Calculated properties

Compound; Space group; Case; Functional; Remark; Result; measured
Au3Ag4; I4/mmm, no. 139; -; r2SCAN meta-GGA; -; cell volume per atom 18 Å³ per atom; -
InNHF; P21; -; an optimally tuned hybrid (PBE-based, with a spin-orbit correction); -; theoretical lowest direct band gap minus fundamental band gap from the optimally tuned hybrid 0.00 eV; -
K3BiSc2Se6; C2/m, no. 12; -; r2SCAN shifted to the HSE06 gap + spin-orbit coupling; -; "energy at which direct absorption first reaches 1 per micrometre 2.82 eV; theoretical absorption threshold measured from the band-gap energy 0.09 eV; energy at which direct absorption first reaches 10 per micrometre 2.83 eV; direct absorption coefficient at 589 nm 0.00 per μm; ideal PCE at 0.5 μm absorber thickness (direct transitions only) 6.5 %"; -
ScCoGa; C2/m; -; r2SCAN + spin-orbit coupling; -; "orbital magnetic moment of scandium with spins along the b axis -0.003 Bohr magnetons; orbital magnetic moment of cobalt with spins along the b axis 0.057 Bohr magnetons"; -
Mn5Co3; Cmmm; -; r2SCAN+rVV10; -; net spin moment 1.7 μ_B/atom; -
CaSnO3; Pnma, no. 62; calcium-on-tin antisite (CaSn); HSE06 hybrid DFT; further charges may be stable; "(-/2+) charge transition level above the VBM 1.04 eV; (-/2+) charge transition level below the CBM 3.15 eV; (2-/-) charge transition level above the VBM 1.28 eV; (2-/-) charge transition level below the CBM 2.91 eV"; -
Nb8V; I4/mmm, no. 139; -; DFT (PBEsol); without LO-TO splitting; highest-frequency Γ mode without LO–TO splitting 203 1/cm; -
AlSb; F-43m; -; DFT (PBEsol); -; "orientationally averaged electronic relative permittivity εr,∞ 11.85; long-wavelength refractive index n∞ averaged over polarisation directions 3.442; extraordinary minus ordinary refractive index 0.000"; electronic permittivity = 10.24 (cubic), refractive index = 3.2 (optical region)
YTi2Ge4; Immm; -; r2SCAN+SOC; doubtful: it includes the strain energy of another functional's geometry; E_f -0.5 eV atom⁻¹; -
arupite (Ni3(PO4)2·8H2O); -; -; r2SCAN+U+rVV10; -; theoretical lowest direct bandgap 4.34 eV; -
(010) LiVTiSe4 surface; Cm, no. 8; film thickness 5.2 Å; DFT (PBEsol); -; "electronic DOS in a window of about ±0.2 eV centered on the Fermi energy 0.268 states/eV per atom; spin polarization near the Fermi level 52.95 %; highest spin magnetic moment among all atomic sites 1.379 Bohr magnetons"; -
CuAu5Zn6; Immm, no. 71; -; r2SCAN meta-GGA; -; "width of the energy range where the principal components of Re ε differ in sign 0.00 eV; mean imaginary dielectric constant ε₂ due to interband transitions at wavelengths of 800 to 2500 nm 18"; -
CaRh3C; Pm-3m, no. 221; -; r2SCAN meta-GGA; -; "reflectivity for light of wavelength 450 nm 53 %; reflectivity for light of wavelength 550 nm 62 %; reflectivity for light of wavelength 633 nm 57 %; reflectivity for light of wavelength 650 nm 56 %"; -
TaIrSi; Pnma, no. 62; -; r2SCAN + spin-orbit coupling; The undoped crystal's own electrons and holes change the coefficient by 10 μV/K or more up to 10²¹ per cm³ at 300 K, up to 10²¹ at 600 K and up to 10²¹ at 900 K, and the second set's often at heavier doping and lower temperature too. Those values, of which some even have their sign reversed, hang on the overlap, and on giving electrons and holes the same relaxation time. HSE06 gives these bands no gap; "Seebeck tensor component Scc at 300 K without doping 6 μV/K; Seebeck tensor component Scc at 600 K without doping 7 μV/K; Seebeck tensor component Scc at 900 K without doping 5 μV/K"; -
SrCa3Au; P2_1/m, no. 11; -; r2SCAN meta-GGA; -; "visible light transmittance of a 10 nm film 57 %; width of the energy range where the principal components of Re ε differ in sign 0.00 eV; mean imaginary dielectric constant ε₂ due to interband transitions at wavelengths of 800 to 2500 nm 31"; -
ordered GeS0.2Se0.4Te0.4; R3m, no. 160; (0001) biaxial strain, ε = +1%; r2SCAN meta-GGA; -; "energy difference ΔE with respect to the unstrained lattice 1.373 meV per atom; average in-plane stress (σxx + σyy)/2 (tensile > 0) 0.896 GPa"; -
Ge2ON2; Cmc21; -; HSE06 hybrid DFT; -; "electronic part of the relative permittivity (εel) 3.66; n 1.91; linear birefringence 0.112; reflectance in the transparent region below the gap 0.098; electronic contribution to the polarizability 7.74 Å³ per formula unit"; Ge2ON2 (phase not stated): refractive index = 1.8 (film, GeO2 layer nitrided by long ammonia anneal)
CoPt2Cu3; Pmmm, no. 47; (001) biaxial strain, ε = +0.5%; DFT-LDA; -; "electronic DOS in a window of about ±0.2 eV centered on the Fermi energy 0.733 states/eV per atom; spin polarization near the Fermi level -44.10 %; highest spin magnetic moment among all atomic sites 1.768 Bohr magnetons; element-resolved orbital moment for the most magnetic element 0.013 Bohr magnetons; energy difference ΔE with respect to the unstrained lattice 0.703 meV per atom; average in-plane stress (σxx + σyy)/2 (tensile > 0) 1.801 GPa"; -
K3Ca2NpO6; C2/m, no. 12; -; r2SCAN+U; -; "shortest Np–O bond length 2.17 Å; shortest Ca–O bond length 2.39 Å; shortest K–O bond length 2.71 Å"; -
LaAuCuGa2; P4/nmm; +1% biaxial strain in the (001) plane, other dimensions held; SevenNet-l3i5 (machine-learned potential); -; "energy difference ΔE with respect to the unstrained lattice 2.160 meV per atom; average in-plane stress (σxx + σyy)/2 (tensile > 0) 1.687 GPa"; -
Nd2CuO4; Cmce, no. 64; -; r2SCAN meta-GGA; -; valence-band separation Ev1 − Ev2 within the VBM spin channel 0.31 eV; -
LiMnGe2O6; C2/c; -; r2SCAN+U; -; cell volume per atom 11 Å³ per atom; -
Ba3MoO6; C2/m; -; r2SCAN50+SOC; -; theoretical minimum direct band gap 6.838 eV; -
PbY2O2; I4/mmm; -; r2SCAN meta-GGA; -; "reflectivity for light of wavelength 450 nm 22 %; reflectivity for light of wavelength 550 nm 44 %; reflectivity for light of wavelength 633 nm 66 %; reflectivity for light of wavelength 650 nm 67 %"; -